Simulation summary

F6PtZn (space group No. 148), In dopant on a Zn site by r2SCAN with HSE06 band edges (remark: further charges may be stable) => emission width at 300 K (hole capture at charge 0) 0.63 eV
bismuth tungsten oxide (Bi2WO6) (space group No. 41), n-type carriers by r2SCAN with spin–orbit coupling => Seebeck coefficient at 900 K (doping 1e+18 per cm³) -674 μV/K, Seebeck coefficient at 900 K (doping 1e+19 per cm³) -476 μV/K, Seebeck coefficient at 900 K (doping 1e+20 per cm³) -279 μV/K, Seebeck coefficient at 900 K (doping 1e+21 per cm³) -96 μV/K
FeNb2P (space group No. 11) by r2SCAN meta-GGA => states at the Fermi level per eV per atom of its element (Nb 4d) 0.43, states at the Fermi level per eV per atom of its element (Fe 3d) 0.67, states at the Fermi level per eV per atom of its element (P 3p) 0.12
Bi2MgZr6(10-10) (space group No. 189), film 13.5 angstroms in thickness by r2SCAN meta-GGA => surface energy 1.42 J/m2
Sc2O3, N migration by the vacancy mechanism, bixbyite, on O's site, paired with a vacancy of O, charge +1 by HSE06 hybrid DFT (remark: this method missed its lab check) => migration barrier (in all three dimensions) 1.49 eV
C12H21NO (space group P-1) by HSE06 hybrid DFT => computed least direct gap 6.85 eV, computed band gap with spin-orbit coupling 6.83 eV
Ga3LaO7Sr (space group No. 35) by r2SCAN meta-GGA => shear modulus 46.9 GPa, Young's modulus 123 GPa, Poisson ratio 0.31, density 5.26 g/cm³, hydrostatic bulk modulus 107 GPa, universal anisotropy index 0.24 [measured: Ga3LaO7Sr (P-421m): density = 5.25 g/cm³ (single crystal, 298 K, approximate, pink Er-doped crystal, specific gravity)]
chalcopyrite silver aluminium diselenide, evaluated at temperature T = 300 K by r2SCAN meta-GGA => lattice thermal conductivity (a) 0.91 W/(m K), lattice thermal conductivity (b) 0.91 W/(m K), lattice thermal conductivity (c) 0.73 W/(m K)